CsRb2Ga6Ge7As4 (F-43m) / r2SCAN+rVV10 / net moment: 0.00 μB/formula unit
3C-barium ruthenium trioxide / DFT-PBEsol (remark: doubtful) / total spin moment per formula unit: 1.12 μB